DFT (r2SCAN) gives orthorhombic Sr₂AgAu (Amm2) an energy of formation of -0.56 eV/atom.

DFT (PBEsol) gives In2AlSb3 (I-4m2) a volume of 32.8 Å³/atom.

DFT (PBEsol) gives niggliite (PtSn) ((0001)-plane biaxial strain: -2.4%) a strain normal to the (0001) plane of 1.637 %.

r2SCAN+U gives orthorhombic Ca₂CoVO₅ (Ima2) a density of 4.08 g/cm³ and an energy above competing phases of 72 meV/atom.

Stillinger-Weber (force field) gives a sheet of W2SeTe3 (+3% uniaxial strain in its plane, at right angles to a shortest lattice vector) (remark: without LO-TO splitting) a top optical phonon of 321 cm-1.

DFT (r2SCAN) gives hexagonal Nb₂Re₂Fe₃ (P6/mmm) an energy of formation of -0.08 eV/atom.

DFT (LDA) gives rock-salt RbF (Fm-3m) (at 3 GPa) a hole mass (harmonic mean over directions) of 1.905 m_e.

In experiments on Ni3Si (Pm-3m) at ambient pressure, the resistivity is 93 μΩ cm (293 K). DFT (r2SCAN) predicts that cubic Ni₃Si (trinickel silicide) (Pm3̄m) (at 6 GPa) (remark: doubtful) has a phonon-limited resistivity at 300 K of 33.9 μΩ cm.

DFT (PBEsol) gives tetragonal Sr₂ZnN₂ (I4/mmm) a bulk modulus of 72 GPa.

DFT (LDA) gives orthorhombic K₂CuP (Cmcm) a theoretical band gap of 1.02 eV.

hybrid DFT (HSE06) gives trigonal NaLiMnO₂ (P3m1) a theoretical least direct gap of 2.94 eV.

rev-vdW-DF2 gives KNa2H3 (P-3m1) a volume of 16.5 Å³/atom.

DFT (PBE) predicts that hexagonal LaCrGe₃ (P6₃/mmc) has a density of 7.06 g/cm³, an energy above competing phases of -6 meV/atom, a cohesive energy of 4.36 eV/atom and a states at Fermi level of 0.43 per eV per atom.

DFT (LDA) predicts that a tetragonal ScInN₂(001) slab (I4₁/amd) (d_slab = 6.8 Å) (remark: doubtful: the gap is so narrow that the bands may be crossed or inverted) has a theoretical band gap of 0.14 eV.

DFT (PBEsol) predicts that rhombohedral TaNb₂B₆ (R3̄m) has a bulk modulus of 309 GPa.

r2SCAN+rVV10 gives brucite MgH2O2 (P-3m1) (+2% biaxial strain in the (0001) plane) a theoretical smallest direct gap of 5.120 eV.